Formula & Method & Remark & Result \\
\hline
Hf5Si3 on Si(001), with segregated F & r²SCAN with HSE06 band edges & this method failed its lab check & φ_Bn 0.33 eV; φ_Bp 0.79 eV \\
cobalt aluminide (110) [Pm3̄m] on thorium oxytelluride (001) [P4/nmm] & r²SCAN+rVV10 with HSE06 band edges & this method failed a lab check: a barrier's change between two metals on one substrate & φ_Bn -0.222 eV; φ_Bp 0.763 eV \\
CaGe on a germanium(111) substrate & r²SCAN with HSE06 band edges & - & φ_Bn 0.621 eV; φ_Bp 0.0316 eV \\
tungsten(100) [Pm3̄n] on potassium tetrafluoroaluminate (001) [P4/mbm] & r²SCAN+rVV10 with HSE06 band edges & this method failed a lab check: a barrier's change between two metals on one substrate & φ_Bn 3.92 eV; φ_Bp 5.78 eV \\
I4/mmm In(110) on Pm-3m Mg3NF3(100), fit 2 & r²SCAN+rVV10 with HSE06 band edges & this method failed a lab check: a barrier's change between two metals on one substrate & φ_Bn 2.13 eV; φ_Bp 3.36 eV \\
aluminum(111) [Fm3̄m] on tin diselenide (0001) [P3̄m1] & r²SCAN+rVV10 with HSE06 band edges & this method failed a lab check: a barrier's change between two metals on one substrate & φ_Bn 0.35 eV; φ_Bp 0.92 eV \\
Cu₃Au(111) in contact with Zr-terminated orthorhombic perovskite-type strontium zirconate (101) & r²SCAN+rVV10 with HSE06 band edges & - & φ_Bn 2.17 eV \\
Hf₂Ga on an AlGaN₂(0001) substrate & r²SCAN with HSE06 band edges & this method failed its lab check & φ_Bn 0.38 eV; φ_Bp 3.80 eV \\
scandium monosilicide on a cadmium sulfide (0001) substrate & r²SCAN with HSE06 band edges & this method failed a lab check: a barrier's change between two contacts on one III–V crystal; this method failed a lab check: a barrier's change between two nitrides or other such compounds on Si or Ge & φ_Bn -0.64 eV; φ_Bp 2.81 eV \\
Pm-3m YPt3(111) on C2/c Ta2O5(100) & r²SCAN+rVV10 with HSE06 band edges & this method failed a lab check: a barrier's change between two metals on one substrate & φ_Bn 0.93 eV; φ_Bp 3.75 eV \\
amorphous Nb0.8Sr0.2O1.6N0.4 on GaN & r²SCAN with hybrid band edges & a learned potential made the glass; this method failed a lab check: barrier for electrons & conduction band discontinuity (Nb₀.₈Sr₀.₂O₁.₆N₀.₄ relative to GaN) 0.758 eV \\
Ag₃Sn on a β-Ga₂O₃(001) substrate & r²SCAN with HSE06 band edges & this method failed its lab check & φ_Bn 1.19 eV; φ_Bp 3.00 eV \\
rhenium(101̄0) [P6₃/mmc] on barium tritelluride (100) [P4̄2₁m] & r²SCAN+rVV10 with HSE06 band edges & this method failed a lab check: a barrier's change between two metals on one substrate & φ_Bn 1.00 eV; φ_Bp 0.38 eV \\
titanium on an aluminum nitride (0001̄) substrate & r²SCAN with HSE06 band edges & this method failed its lab check & φ_Bn 0.57 eV; φ_Bp 5.04 eV \\
titanium nitride (100) [Fm3̄m] on dicalcium germanide (100) [Pnma] & r²SCAN+rVV10 with HSE06 band edges & this method failed a lab check: a barrier's change between two metals on one substrate & φ_Bn 0.736 eV; φ_Bp -0.0412 eV \\
titanium diselenide/monolayer tin monoxide & r²SCAN+rVV10 with HSE06 band edges & this method failed a lab check: a barrier's change between two contacts, against spectra & φ_Bn 2.988 eV; φ_Bp 1.00 eV \\
LaGa₂(101̄2) [P6/mmm] on ruthenium diarsenide (101) [Pnnm] & r²SCAN+rVV10 with HSE06 band edges & this method failed a lab check: a barrier's change between two metals on one substrate & φ_Bn 0.24 eV; φ_Bp 0.75 eV \\
molybdenum(110) in contact with zircon-type yttrium phosphate (100) & r²SCAN+rVV10 with HSE06 band edges & - & φ_Bn 3.34 eV \\
Co₂MnSi(111) [Fm3̄m] on gallium germanium telluride (0001) [R3̄m] & r²SCAN+rVV10 with HSE06 band edges & this method failed a lab check: a barrier's change between two metals on one substrate & φ_Bn 0.223 eV; φ_Bp 0.581 eV \\
nickel monoboride on an AlGaAs₂(001) substrate & r²SCAN with HSE06 band edges & this method failed its lab check & φ_Bn 0.81 eV; φ_Bp 0.93 eV \\
hafnium(101̄1) [P6₃/mmc] on hafnium silicate (100) [I4₁/amd] & r²SCAN+rVV10 with HSE06 band edges & this method failed a lab check: a barrier's change between two metals on one substrate & φ_Bn 1.86 eV; φ_Bp 5.43 eV \\
nickel(001) in contact with pseudobrookite-type tantalum(V) nitride (011) & r²SCAN+rVV10 with HSE06 band edges & - & φ_Bn 0.33 eV \\
Pm-3n Mo3Ga(111) on P-3m1 TiS2(0001) & r²SCAN+rVV10 with HSE06 band edges & this method failed a lab check: a barrier's change between two metals on one substrate & φ_Bn 0.247 eV; φ_Bp 0.367 eV \\
cobalt aluminide on an aluminum nitride (0001̄) substrate & r²SCAN with HSE06 band edges & this method failed its lab check & φ_Bn 1.68 eV; φ_Bp 3.92 eV \\